We ran DFT (r2SCAN) on MAX-phase V2GaC and found that its ω_p is 4.01 eV, its Fermi velocity v_F (rms) is 3.48 ×10⁵ m/s, its resistivity–mean free path product (ρλ) is 11.8 ×10⁻¹⁶ Ω m², its lowest plasma frequency ω_p is 2.85 eV, its maximum Drude plasma frequency is 4.48 eV and its product of bulk resistivity and mean free path (ρ_0λ) along the optimal axis is 9.97 ×10⁻¹⁶ Ω m².
When interstitial O in KTlO2 [R-3m] is calculated with hybrid DFT (HSE06), the (0/+1) level relative to the valence band maximum is 0.81 eV and the (0/+1) level's depth below the conduction band minimum is 1.27 eV.
We ran DFT (r2SCAN) on TlSr2CaCu2O7 [P4/mmm] and found that its O 2p orbital occupancy per atom is 5.2 and its centroid of the occupied O 2p PDOS (E_F = 0) is -2.44 eV.
We ran DFT (r2SCAN) on Ba2Rh2Zn [Immm] and found that its electron-phonon coupling constant λ is 0.302 and its electron MFP at 300 K is 9.243 nm.
We ran hybrid DFT (HSE06) on Rb3AgMn2Cl9 [P-3m1] and found that its theoretical energy gap for one spin direction is 5.22 eV.
When K2Zr(BO3)2 [R-3m] (calculated at 300 K) is calculated with DFT (r2SCAN), the cubic-to-harmonic force ratio in percent at classical thermal displacements is 15, the four-phonon share of heat-carrying phonon scattering in per cent is 26 and the coherence contribution to lattice thermal conductivity in percent is 10.
When La2NiSi [R3m] is calculated with DFT (r2SCAN), the net magnetization is 0.01 Bohr magnetons per atom.
When Co3Cr on an a-HfO2 substrate is calculated with DFT (r2SCAN) (remark: a learned potential made the glass), the workfunction of the detached gate metal is 4.245 eV and the unrelaxed work of separation is 2.230 J/m2.
We ran DFT (r2SCAN) on GaB4As4Sb [Imm2] and found that its formation energy per atom is 0.03 eV/atom.
We ran r2SCAN+rVV10 on Cs3KTh2Te6 [C2/m] and found that its E_above_hull is 13 meV/atom, its cohesive energy (E_coh) is 4.04 eV/atom, its calculated density is 5.32 g/cm3 and its heat of formation with spin-orbit effects included is -1.451 eV/atom.
We ran r2SCAN+rVV10 with HSE06 band edges on interstitial Mg in BaMg2P2 [P-3m1] (remark: further charges may be stable) and found that its (+1/+2) level relative to the valence band maximum is 1.68 eV, its (+1/+2) level's depth below the conduction band minimum is 0.11 eV, its (0/+1) level relative to the valence band maximum is 1.76 eV and its (0/+1) level's depth below the conduction band minimum is 0.03 eV.
We ran DFT (r2SCAN) on Ca3AlN3 [Cmce] and found that its stiffness matrix element C11 is 176 GPa, its stiffness matrix element C12 is 72.7 GPa, its stiffness matrix element C13 is 62.5 GPa, its stiffness matrix element C22 is 154 GPa, its stiffness matrix element C23 is 90.4 GPa and its stiffness matrix element C33 is 193 GPa.
When the (110) YbVO4 surface [I4_1/amd] (top layer half a layer of O, then half a layer of YbV, half a layer of O and 2 O) is calculated with DFT (r2SCAN), the surface energy σ is 0.92 J/m2.
We ran DFT (r2SCAN) on L12 LaTl3 [Pm-3m] and found that its small-sphere absorption in water over the 400–700 nm range is 22 μm²/μm³ and its small-sphere absorption in water over the 700–1350 nm range is 3.3 μm²/μm³.
When Fe14ZnGe [Cmmm] is calculated with DFT (r2SCAN), the Fe 3d projected DOS at the Fermi level (states/eV per Fe atom) is 0.43, the Zn 3d projected DOS at the Fermi level (states/eV per Zn atom) is 0.013, the Ge 4s projected DOS at the Fermi level (states/eV per Ge atom) is 0.046 and the Ge 4p projected DOS at the Fermi level (states/eV per Ge atom) is 0.23.
We ran DFT (r2SCAN) on Ca3Ir2Si3 [Pnma] and found that its formation energy per atom is -0.81 eV/atom.
We ran DFT (r2SCAN) on the (0001) TlInSe2 surface [R-3m] and found that its surface energy σ is 0.19 J/m2.
We ran DFT (r2SCAN) on Ta3V8Ir [R3m] and found that its ε″ (interband, 3 eV) is 18 and its ε″ (interband, 5 eV) is 16.
We ran DFT (r2SCAN) on the random-alloy phase of (Mo0.25Ta0.75)2B [I4/mcm] (remark: The cell didn't keep the structure that is given, since the atoms of one kind of site moved 0.24 Å together, so its values are those of a distorted form) and found that its alloy formation energy relative to the end members is -24.6 meV/atom, its symmetric Margules parameter W is -0.197 eV per shared site, its calculated density is 13.85 g/cm3 and its (V − V_Vegard)/V_Vegard is -0.1 %.
We ran DFT (r2SCAN) on LaPtP [I4_1md] and found that its ε″ (interband, 3 eV) is 10 and its ε″ (interband, 5 eV) is 8.3.
When B1 CdO ((001) biaxial strain, ε_∥ = +1.6%, ε_⊥ = 0) is calculated with PET-OMAD-S (machine-learned potential), the lowest zone-center optical phonon frequency (negative if imaginary) is 220.7 1/cm.
We ran DFT (r2SCAN) on the (001) InAsO4·H2O surface [P-1] (top layer O, then O and InH) and found that its surface energy σ is 0.42 J/m2.
When LaRh2Zn9 [I41/amd] is calculated with DFT (r2SCAN), the modulus of rigidity is 39.6 GPa, the Young's modulus E is 106 GPa, the Poisson ratio (ν) is 0.33, the calculated density is 8.17 g/cm3, the bulk modulus under hydrostatic loading is 107 GPa and the universal elastic anisotropy (A_U) is 0.28.
We ran r2SCAN with spin–orbit coupling on KNa3Cu2P2 [Pm] and found that its SOC-induced valence-band spin splitting is 0.00 meV, its spin splitting Δ_CB is 0.00 meV and its CB spin-splitting coefficient α is 0.11 eV Å.